Calculated properties

| crystal | symmetry | case | functional | remark | energy of H2's fragments side by side in r2SCAN [eV] |
|---|---|---|---|---|---|
| orthorhombic Zr4BN2 | Cmcm | (023) surface plane | DFT (r2SCAN) | on (023), next to Zr | -1.94 |